Simulation summary

Hf6CuTe2 in P-62m
functional: PBEsol
elastic tensor component C33: 183.4 GPa
elastic tensor component C44: 70.26 GPa
ν_VRH: 0.293
vL (polycrystal): 4.109 km/s
vt (polycrystal): 2.223 km/s
Debye temperature ΘD from the average sound velocity: 271.4 K

CuCdNp2O8 in Cmmm
functional: r2SCAN
Cu spin moment magnitude (with SOC): 0.66 μB
Np spin moment magnitude (with SOC): 0.85 μB

CuTi4S8 in R-3m
functional: r2SCAN
copper 3d occupation number per atom: 9.7
centroid of the occupied Cu 3d PDOS (EF = 0): -2.00 eV
titanium 3d occupation number per atom: 2.6
sulfur 3p occupation number per atom: 4.6
centroid of the occupied S 3p PDOS (EF = 0): -3.67 eV

Y2Sc in I4/mmm
functional: r2SCAN
Fermi-level DOS projected onto Y 4d orbitals (per eV per Y atom): 0.80
Fermi-level DOS projected onto Sc 3d orbitals (per eV per Sc atom): 1.02

alpha-Hg2MoO4 in C2/c
functional: r2SCAN + spin-orbit coupling
Seebeck coefficient α at 900 K without doping: -143 uV/K

Ca2TaIr3 in P63/mmc
functional: r2SCAN
magnitude of CQ(Ta): 2637 MHz
maximum tantalum nuclear quadrupole resonance (NQR) frequency: 565 MHz

Nb2Ge in I4/mcm
functional: r2SCAN
bulk modulus B0: 189 GPa

BeGeAsP in Cc
functional: strained cells' levels (r2SCAN, without spin-orbit coupling)
electron DP constant: 1.2 eV

LaMg2Pd2Sn2 in R-3m
functional: r2SCAN
density of states at the Fermi level with spin-orbit coupling: 0.45 per eV per atom

CaY2SnO6 in R3
functional: r2SCAN
splitting of the top two valence bands: 0.02 eV

Zr2NiPt9 in P4/mmm
functional: r2SCAN
maximum nickel nuclear quadrupole resonance (NQR) frequency: 1.85 MHz

Sr2Au4GaGe3 in P-4m2
functional: r2SCAN
germanium 4s occupation number per atom: 1.7
centroid of the occupied Ge 4s PDOS (EF = 0): -8.58 eV
germanium 4p occupation number per atom: 3.2
centroid of the occupied Ge 4p PDOS (EF = 0): -3.20 eV

PbCdSiSe4 in Fdd2
functional: HSE06
calculated bandgap: 2.73 eV

Co2FeAl (111)/YCuS2 (001) interface
functional: r2SCAN+rVV10
remark: this method failed a lab check: work of separation
interfacial work of separation: 1.92 J/m^2

Na2Ta4O11 in R-3c, F on O's site, site 36f at 0.03 0.28 0.53, in the growth that favours it most
functional: r2SCAN with HSE06 band edges
remark: further charges may be stable
midgap formation energy: -1.29 eV

CaGeS2O8 in R-3m
functional: MACE-MPA-0 (machine-learned potential)
cell volume per atom: 12.8 Å³ per atom

Sc4Hf2Sn3N3 in C2/c
functional: r2SCAN
formation energy: -1.32 eV per atom

(010)-oriented CaTe2O5 surface in P21/c, O (out of TeO) termination above Ca, Te, Te (out of TeO) and O, from the bulk band edges
functional: r2SCAN
VBM depth below vacuum: 6.16 eV

La4Cu3MoO12 in P21/m
functional: r2SCAN
conduction-band effective mass: 5.40 m_e

fresnoite (Ba2TiSi2O8), Ba monovacancy, under the most favorable growth conditions for the defect
functional: r2SCAN with HSE06 band edges
remark: further charges may be stable
defect formation energy ΔHD,q (q = 0, EF = EV): 4.70 eV
defect formation energy ΔHD,q (q = -1, EF = EV): 5.64 eV
defect formation energy ΔHD,q (q = -2, EF = EV): 7.63 eV

CdP2 in Pna21, electrons
functional: r2SCAN + spin-orbit coupling
maximum S²σ/τ at 300 K: 10 ×10¹⁰ W/(m K² s)
maximum S²σ/τ at 600 K: 27 ×10¹⁰ W/(m K² s)
maximum S²σ/τ at 900 K: 42 ×10¹⁰ W/(m K² s)

Sc2Pt3Si2 in Pbam
functional: r2SCAN
bulk modulus B0: 179 GPa

Hf3Sn2S3Se7 in P3m1, Cl substituting for S (site 2 of 3), 1 in 9
functional: rVV10
remark: doubtful
total magnetization of the cell: 0.422 μB
maximum spin magnetic moment on a single atom: 0.072 μB

CrIn2SbO8 in Cmmm, with the lattice vectors of MoIn2SbO8
functional: PBEsol
remark: without LO-TO splitting
ω_max(Γ): 697 cm⁻¹

AuScSe2 in R-3m
functional: r2SCAN+rVV10
electron DOS mass mde: 0.71 m_e
300 K effective density of conduction-band states NC: 1.5e+19 cm^-3
ΔE to next CB: 0.87 eV
hole effective mass: 0.42 m_e
hole density-of-states effective mass: 0.65 m_e
NV (300 K): 1.3e+19 cm^-3

amorphous Si73Ca16Al11 oxide
functional: r2SCAN+rVV10
remark: a learned potential made the glass
density: 2.41 g/cm3

TmVO4 in I41/a
functional: r2SCAN shifted to the HSE06 gap
remark: 4f levels left out
absorption threshold for vertical transitions at α = 1 μm⁻¹: 4.40 eV
calculated onset energy in excess of the band gap Eg: 0.18 eV
absorption threshold for vertical transitions at α = 10 μm⁻¹: 4.72 eV
direct-transition absorption coefficient α(589 nm): 0.00 per μm
η_max of an ideal 0.5 μm thick solar cell (direct transitions only): 0.0 %

cubic trihafnium tetranitride in I-43d, substitutional Nb impurity at the Hf site
functional: r2SCAN with HSE06 band edges
no. of unpaired electrons for defect charge +1: 0.00
no. of unpaired electrons for defect charge 0: 1

Mg2Pd2AgZn5 in P4/mbm
functional: r2SCAN
ħω_p: 5.71 eV
√⟨v_F²⟩: 8.26 ×10⁵ m/s
product of electrical resistivity ρ and carrier mean free path λ: 13.5 ×10⁻¹⁶ Ω m²
plasma frequency along the direction where it is lowest: 5.45 eV
maximum Drude plasma frequency: 6.21 eV
product of resistivity and electron mean free path along the most favourable axis: 11.8 ×10⁻¹⁶ Ω m²

C5H9CdClN2S3 in P-1
functional: r2SCAN+rVV10
mean Bader effective charge QB of N: -1.41 e
mean Bader effective charge QB of H: 0.11 e
mean Bader effective charge QB of Cd: 1.24 e
mean Bader effective charge QB of C: 0.12 e
mean Bader effective charge QB of S: 0.24 e
mean Bader effective charge QB of Cl: -0.68 e

Sr2AuN in Cmcm
functional: r2SCAN
density of states at the Fermi level with spin-orbit coupling: 0.07 per eV per atom

RhCu2In in Cmmm
functional: vdW-DF-cx
electronic DOS in a window of about ±0.4 eV centered on the Fermi energy: 0.292 states/eV per atom